DFT results

| formula | symmetry | functional | result |
|---|---|---|---|
| I41/a SrWO4 (001)/Pa-3 FeS2 (100) | - | r²SCAN+rVV10 | work of separation 1.28 J/m²; shortest distance across 2.10 Å; interface dipole -0.74 eV |
| Al2Pt2Sr3 | Pbcm, no. 57 | r²SCAN | states at the Fermi level per eV per atom of its element (Sr 4d) 0.39; states at the Fermi level per eV per atom of its element (Pt 5d) 0.17; states at the Fermi level per eV per atom of its element (Al 3p) 0.77 |